DFT results

With SevenNet-0 (machine-learned potential), we obtain for AuSn4P2 (space group C2/m) a unit cell volume of 347.3 Å³, a number of atoms in the cell of 14 and a volume per atom of 24.81 Å³.

With DFT (r2SCAN), we obtain for CrNiAs2 (space group P-3m1) a unit cell volume (4 atoms) of 61.40 Å³.

Calculations on Pd5SnAs (space group P4/mmm) with DFT-PBEsol yield a cell volume (7 atoms) of 111.3 Å³.

Calculations on NiGaSbS4 (space group P2/m) with r2SCAN+rVV10 yield a cell volume (Z = 8) of 1214 Å³ and a volume per atom of 21.68 Å³.

Calculations on InBi (space group P-6m2) with TPSS yield a unit cell volume of 58.81 Å³ and a number of atoms in the cell of 2.

With PET-OMat-S (machine-learned potential), we obtain for YAgCuIn (space group F-43m) a conventional cell volume (16 atoms) of 318.6 Å³.

With hybrid DFT (HSE06), we obtain for Ga4Al3P2As5 (space group Imm2) a volume of the unit cell (28 atoms) of 618.9 Å³.

Calculations on Ti5Si (space group Cmmm) with PET-OMAD-S (machine-learned potential) yield a unit cell volume (12 atoms) of 187.0 Å³.

Calculations on cubic HfO2 (space group Fm-3m) with vdW-DF-C09 yield a unit-cell volume of 128.3 Å³, a number of formula units Z of 4 and a volume per atom of 10.69 Å³.

Calculations on ferroelectric perovskite CdTiO3 (space group Pna21) with r2SCAN+rVV10 yield a unit cell volume of 219.7 Å³, a number of formula units Z of 4 and a volume per atom of 10.98 Å³.

With r2SCAN+rVV10, we obtain for AgCu3Al4Te8 (space group P1) a unit-cell volume (16 atoms) of 444.6 Å³.

With DFT (r2SCAN), we obtain for AlCu (space group P-6m2) a unit cell volume of 26.51 Å³ and a number of atoms in the cell of 2.

Calculations on MgZn3O4 (space group I4/mmm) with DFT-PBEsol yield a unit cell volume (16 atoms) of 153.9 Å³.

Calculations on Ti4Mn3Fe (space group P4/mmm) with DFT-PBEsol yield a cell volume (Z = 1) of 100.7 Å³.

Calculations on EuCo3O6 (space group C2/m) with r2SCAN+U yield a unit cell volume (Z = 2) of 222.6 Å³.

With DFT (r2SCAN), we obtain for Hf6Al2O (space group I4/mmm) a unit cell volume (18 atoms) of 333.4 Å³.